Computed values

Task: estimate the r2SCAN result for Th2RuPt3Si4 (space group P-4m2).
Answer: L* value 76, CIELAB red-green coordinate a* -1, b* 2 and metric chroma C*_ab 2